Calculations on RbPbMnCl$_5$ [C2/c, no. 15] with r2SCAN+U+rVV10 yield a mean Rb Bader volume of 29.3 Å^3, a mean Pb Bader volume of 24.4 Å^3, a mean Mn Bader volume of 14.4 Å^3 and a mean Cl Bader volume of 36.2 Å^3.
With r²SCAN, we obtain for CeTh$_2$N$_4$ [Pbam, no. 55] a mean Ce Bader volume of 16.6 Å^3, a mean Th Bader volume of 19.2 Å^3 and a mean N Bader volume of 15.1 Å^3.
With r2SCAN+rVV10, we obtain for Mn$_2$TeS$_6$ [C2/m, no. 12] a mean Mn Bader volume of 9.2 Å^3, a mean Te Bader volume of 18.5 Å^3 and a mean S Bader volume of 24.9 Å^3.
With r²SCAN, we obtain for MnPd$_3$Cu [C2/c, no. 15] a mean Mn Bader volume of 10.8 Å^3, a mean Pd Bader volume of 16.3 Å^3 and a mean Cu Bader volume of 11.7 Å^3.
Calculations on Hf$_3$Cu$_2$Ge$_3$ [Cmcm, no. 63] with r²SCAN yield a mean Hf Bader volume of 15.2 Å^3, a mean Cu Bader volume of 13.9 Å^3 and a mean Ge Bader volume of 19.1 Å^3.
With r²SCAN, we obtain for In$_2$Ga$_2$Al [P4/mbm, no. 127] a mean In Bader volume of 24.0 Å^3, a mean Ga Bader volume of 21.0 Å^3 and a mean Al Bader volume of 17.6 Å^3.
With r2SCAN+rVV10, we obtain for Ba$_3$Au$_2$Bi$_4$ [C2/m, no. 12] a mean Ba Bader volume of 29.5 Å^3, a mean Au Bader volume of 32.3 Å^3 and a mean Bi Bader volume of 39.8 Å^3.
With r²SCAN, we obtain for Ir$_2$ZnSn [I4/mmm, no. 139] a mean Ir Bader volume of 18.7 Å^3, a mean Zn Bader volume of 10.2 Å^3 and a mean Sn Bader volume of 13.5 Å^3.
With r²SCAN, we obtain for Hf$_2$PtAu$_6$ [C2/m, no. 12] a mean Hf Bader volume of 12.6 Å^3, a mean Pt Bader volume of 19.5 Å^3 and a mean Au Bader volume of 19.4 Å^3.
With r²SCAN, we obtain for Ti6Pd7Al16 [Fm-3m] a mean Ti Bader volume of 13.1 Å^3, a mean Pd Bader volume of 31.5 Å^3 and a mean Al Bader volume of 9.4 Å^3.
With r²SCAN, we obtain for HfFeGe [I4/mmm, no. 139] a mean Hf Bader volume of 14.8 Å^3, a mean Fe Bader volume of 12.9 Å^3 and a mean Ge Bader volume of 20.3 Å^3.
With r2SCAN+rVV10, we obtain for C7H4ClFO [P21/c] a mean C Bader volume of 9.6 Å^3, a mean H Bader volume of 6.2 Å^3, a mean O Bader volume of 17.6 Å^3, a mean Cl Bader volume of 31.0 Å^3 and a mean F Bader volume of 15.1 Å^3.
Calculations on NiCu2Zn [P4/mmm] with r²SCAN yield a mean Ni Bader volume of 11.8 Å^3, a mean Cu Bader volume of 11.5 Å^3 and a mean Zn Bader volume of 11.1 Å^3.
Calculations on Hf$_4$AlGe [I422, no. 97] with r²SCAN yield a mean Hf Bader volume of 18.8 Å^3, a mean Al Bader volume of 18.4 Å^3 and a mean Ge Bader volume of 24.3 Å^3.
Calculations on BaIrGe$_3$ [I4mm, no. 107] with r²SCAN yield a mean Ba Bader volume of 23.8 Å^3, a mean Ir Bader volume of 23.9 Å^3 and a mean Ge Bader volume of 19.6 Å^3.
Calculations on Y2NiGa7 [P4mm] with r²SCAN yield a mean Y Bader volume of 16.7 Å^3, a mean Ni Bader volume of 16.4 Å^3 and a mean Ga Bader volume of 18.8 Å^3.
With r2SCAN+U, we obtain for Mn$_2$Si(P$_2$O$_7$)$_2$ [C2/c, no. 15] a mean Mn Bader volume of 10.2 Å^3, a mean Si Bader volume of 2.7 Å^3, a mean P Bader volume of 2.8 Å^3 and a mean O Bader volume of 16.1 Å^3.
Calculations on Pd7InS2 [I4/mmm] with r²SCAN yield a mean Pd Bader volume of 16.5 Å^3, a mean In Bader volume of 14.8 Å^3 and a mean S Bader volume of 14.4 Å^3.
Calculations on C20H18N4O4 [P-1] with r2SCAN+rVV10 yield a mean C Bader volume of 9.0 Å^3, a mean H Bader volume of 6.0 Å^3, a mean O Bader volume of 16.2 Å^3 and a mean N Bader volume of 13.6 Å^3.
With r²SCAN, we obtain for ZrNbSi [P4/nmm] a mean Zr Bader volume of 15.9 Å^3, a mean Nb Bader volume of 16.1 Å^3 and a mean Si Bader volume of 22.5 Å^3.
Calculations on CuClF$_{10}$ [P2$_1$/c, no. 14] with r2SCAN+rVV10 yield a mean Cu Bader volume of 10.8 Å^3, a mean Cl Bader volume of 4.9 Å^3 and a mean F Bader volume of 13.5 Å^3.
Calculations on HfCoNiPt [Pmmm, no. 47] with r²SCAN yield a mean Hf Bader volume of 11.7 Å^3, a mean Co Bader volume of 12.2 Å^3, a mean Ni Bader volume of 12.3 Å^3 and a mean Pt Bader volume of 19.1 Å^3.
Calculations on Na$_2$CuCdF$_6$ [P2$_1$/c, no. 14] with r2SCAN+U yield a mean Na Bader volume of 8.2 Å^3, a mean Cu Bader volume of 9.0 Å^3, a mean Cd Bader volume of 14.2 Å^3 and a mean F Bader volume of 14.6 Å^3.
With r²SCAN, we obtain for Co$_{21}$In$_2$B$_6$ [Fm$\bar{3}$m, no. 225] a mean Co Bader volume of 10.4 Å^3, a mean In Bader volume of 14.2 Å^3 and a mean B Bader volume of 7.6 Å^3.